## SrMg2ZnIn4 [R-3m]
r2SCAN results
3d orbital population per Zn atom (occupied states): 10
zinc 3d band centre (filled states only, Fermi level at zero): -7.58 eV
5s orbital population per In atom (occupied states): 1.5
indium 5s band centre (filled states only, Fermi level at zero): -5.17 eV
5p orbital population per In atom (occupied states): 2.7
indium 5p band centre (filled states only, Fermi level at zero): -2.58 eV

## orthorhombic Ag₃Cl₈U [C222]
r2SCAN+U results
energy above hull (E_hull): 46 meV per atom
volumetric mass density: 4.09 g/cc

## monoclinic C₅Ca₄Co₂Ni [C2/m]
r2SCAN results
bulk modulus B: 86 GPa

## rhombohedral Al₂MgO₆Sn [R3]
PBEsol results
theoretical min. direct gap: 3.312 eV

## Sc2CoGa [P4/mmm]
r2SCAN results
magnetization M: 0.21 μ_B/atom

## rhombohedral BaGe₂ [R3̄m]
r2SCAN results
ΔEf: -0.49 eV atom⁻¹

## tetragonal Bi₃O₂S₃ [I4/mmm], H at an interstitial site, in the growth that favours it most
r2SCAN+rVV10 with HSE06 band edges results
E_f(q = +1, EF = E_VBM): 0.39 eV
E_f(q = 0, EF = E_VBM): 1.23 eV
E_f(q = -1, EF = E_VBM): 2.74 eV

## tetragonal Al₅HfTaTi [P4/mmm]
HSE06 results
c33: 234.9 GPa
c44: 101.7 GPa
Voigt-Reuss-Hill Poisson ratio ν_VRH: 0.214
vL (polycrystal): 5.959 km/s
transverse acoustic velocity vT in polycrystalline form: 3.595 km/s
Debye temperature ΘD from the average sound velocity: 463.4 K

## monoclinic O₃PbZr [Cm]
r2SCAN results
Zr-site Vzz: 3.75 ×10²¹ V/m²
quadrupole asymmetry parameter for zirconium: 0.42
modulus of the zirconium nuclear quadrupole coupling e²Qq/h: 16.0 MHz
highest Zr NQR frequency: 4.63 MHz

## tetragonal Au₂NiPt [P4mm]
r2SCAN results
(ρλ)_max (worst transport axis): 23.2 ×10⁻¹⁶ Ω m²

## orthorhombic Cl₃CsGe [Cmc2₁]
r2SCAN+rVV10 results
average volume per atom: 30.8 Å^3/atom

## orthorhombic FeMnP [Pnma]
r2SCAN results
average volume per atom: 11.6 Å^3/atom

## rhombohedral CrF₆W [R3̄], at 300 K
r2SCAN+U results
frequency ω at which the normalized cumulative κL reaches 50%: 53 cm^-1
frequency ω at which the normalized cumulative κL reaches 90%: 126 cm^-1

## Zn2In2O5 [R3m]
r2SCAN results
mean Bader charge on zinc atoms: 1.29 e
mean Bader charge on indium atoms: 1.94 e
mean Bader charge on oxygen atoms: -1.29 e

## hcp Zr
HSE06+D3 results
Debye temperature θD: 331 K
measured: Debye temperature 291 K (low-temperature value)

## zeta′-Au₅Sn, In-for-Sn substitution, 1 in 4
r2SCAN+rVV10 results
remark: doubtful
substitution energy E_sub: -0.44 eV